First-principles data

[r²SCAN] orthorhombic OsHoB2 [Pnma]: states at Fermi level with spin-orbit coupling = 0.31 per eV per atom
[r2SCAN+U] triclinic Mo2P3O12 [P1]: bulk over shear modulus = 1.42, longitudinal sound speed = 5.51 km/s, transverse sound speed = 3.32 km/s, mean sound speed = 3.67 km/s, Debye temperature = 455 K, minimum lattice thermal conductivity = 1.2 W/(m K)
[r2SCAN+rVV10] hexagonal AlCuY [P-62m], point defect V_Cu⁰ (next to 3 Al and 6 Y), 27 atoms/cell: density of states within about 0.4 eV of the Fermi level = 0.546 states/eV per atom
[r2SCAN+U] TlCrF4 [C2/c]: elastic constant (C11) = 78.9 GPa, elastic constant (C12) = 27.6 GPa, elastic constant (C13) = 27.2 GPa, elastic constant (C22) = 75.7 GPa, elastic constant (C23) = 34.8 GPa, elastic constant (C33) = 72.5 GPa
[r²SCAN] monoclinic BeNa2B2O5 [C2/c], for T = 300 K: median speed (heat carriers along the worst direction) = 1.8 km/s, median lifetime (heat carriers along the worst direction) = 3.2 ps
[r2SCAN+U] CaCuF4 [I4/mcm]: formation energy = -3.09 eV/atom
[r2SCAN+rVV10] monoclinic ThK2Se3 [C2/m]: formation energy = -1.85 eV/atom
[r2SCAN shifted to the HSE06 gap] monoclinic CuKF4 [P2_1/c]: onset of direct absorption at 1 per μm = 3.62 eV, calculated onset above band gap = 0.05 eV, onset of direct absorption at 10 per μm = 3.62 eV, direct absorption at 589 nm = 0.00 per μm, efficiency of an ideal solar cell 0.5 μm thick by direct absorption = 0.8 %
[r2SCAN+SOC] cubic Zn4NbTi [F-43m], point defect B_i⁰, pure-element reservoirs, 24-atom supercell: formation energy = 1.23 eV
[r²SCAN] monoclinic PaScCa2S6 [P2_1/c]: energy above hull = 11 meV/atom, cohesive energy = 5.37 eV/atom, density = 3.91 g/cm³, formation energy with spin-orbit coupling = -2.149 eV/atom
[r²SCAN] orthorhombic Sn2AuMg4 [Cmmm], Mössbauer signal from 119Sn nuclei: isomer shift against CaSnO3 or SnO2 (Sn) = 2.32 mm/s, quadrupole splitting (Sn) = 1.36 mm/s, field gradient Vzz (Sn) = -14.4 ×10²¹ V/m², field gradient's asymmetry (Sn) = 0.93
[r2SCAN+rVV10] Au(110)/SrCuAs(10-10) interface: shortest distance across = 2.49 Å, interface dipole = 1.39 eV
[r2SCAN+rVV10] P21/c La2SiO5(010) on P21/c HfO2(11-1): work of separation = 1.13 J/m², shortest distance across = 1.96 Å, interface dipole = -1.29 eV
[r²SCAN] trigonal Zn2Pt3Sc [P-3m1]: formation energy = -0.84 eV/atom
[r2SCAN+rVV10] triclinic HgSiSe3 [P-1]: electron mass (at 6° from b) = 0.58 m_e, electron mass (at 9° from the normal to the bc plane) = 2.3 m_e, electron mass (at 7° from the normal to the ab plane) = 3.0 m_e
[r²SCAN] hexagonal Ni6ErSi4 [P-6m2]: phonon-limited resistivity at 300 K along the best direction in r2SCAN = 17.71 μΩ cm
[MS0] LuB2C [Pbam], neutral C-on-B antisite (next to 2 B and 1 C), 32-atom cell: density of states within about 0.4 eV of the Fermi level = 0.178 states/eV per atom
[r²SCAN] tetragonal Sn2YBa [P4/mmm], Mössbauer signal from 119Sn nuclei: isomer shift against CaSnO3 or SnO2 (Sn) = 2.06 mm/s, quadrupole splitting (Sn) = -0.75 mm/s, field gradient Vzz (Sn) = 9.10 ×10²¹ V/m², field gradient's asymmetry (Sn) = 0.00
[r2SCAN+rVV10] trigonal MgErKCl6 [P-31c]: electron density of states mass = 6.4 m_e, effective density of conduction states at 300 K = 4.1e+20 per cm³, distance to the next conduction band = 0.00 eV, hole mass = 7.0 m_e, hole density of states mass = 13 m_e, effective density of valence states at 300 K = 1.1e+21 per cm³
[r²SCAN] trigonal Al2MgC2 [P3m1]: magnetic moment = 0.00 μB/atom
[r²SCAN] cubic PtSrSi [P2_13]: unscreened plasma energy of free electrons = 2.75 eV, lowest plasmon = 12.48 eV, sunlight absorbed by an opaque piece = 50 %, daylight through a 10 nm film = 27 %, mean interband ε2 from 800 to 2500 nm = 22
[r²SCAN] monoclinic Ga4Ag2Mg3 [C2/m]: permittivity at 633 nm (ε1) = -6.1, permittivity at 633 nm (ε2) = 32
[PBEsol] rhombohedral cadmium metagermanate [R-3c]: hole mass (harmonic mean over directions) = 1.909 m_e
[r²SCAN] rhombohedral Sn2Ni2NbSc [R3m]: energy above hull = 0.0 meV/atom, cohesive energy = 4.96 eV/atom, density = 7.48 g/cm³, formation energy with spin-orbit coupling = -0.579 eV/atom
[r2SCAN+rVV10] NiPtBi6 [C2/m]: electrons per atom (filled shells, Ni 3d) = 8.9, band centre from the Fermi level (filled shells, Ni 3d) = -2.16 eV, electrons per atom (filled shells, Pt 5d) = 9.0, band centre from the Fermi level (filled shells, Pt 5d) = -3.78 eV, electrons per atom (filled shells, Bi 6s) = 1.9, band centre from the Fermi level (filled shells, Bi 6s) = -11.12 eV
[r²SCAN] tetragonal CrY [P4/nmm]: largest atomic moment = 3.59 μB, magnetisation = 0.12 T, size of the spin polarisation at Fermi level = 31 %
[r²SCAN] a-B33Co61Si6 (remark: a learned potential made the glass): density = 7.639 g/cm³, mean coordination = 11.575, mean bond length = 2.321 Å, formation energy = -0.072 eV/atom
[r²SCAN] Ca0.746La0.254 [Fm-3m], random alloy: formation energy = 0.06 eV/atom
[PBEsol] tetragonal Ni4EuSb2 [P4_2/mnm]: calculated band gap = 0.00 eV
[r²SCAN] orthorhombic YLaSe3 [Pnma]: static dielectric constant = 19.9
[r²SCAN] hexagonal AuCaP [P6_3/mmc]: states at the Fermi level per eV per atom of its element (Ca 3d) = 0.079, states at the Fermi level per eV per atom of its element (Au 5d) = 0.007, states at the Fermi level per eV per atom of its element (P 3p) = 0.023
[r²SCAN] Zn4NiAu [P4/mmm], on the lattice of Pt4NiAu: lowest optical phonon at the zone centre (negative if imaginary) = 26.08 cm⁻¹